Computed values

compound	symmetry	theory	volume of the unit cell [Å³]	number of atoms in the cell
tetragonal Si2GeSn	P-4m2, tetragonal	PET-MAD-S 1.6 (machine-learned potential)	97.29	4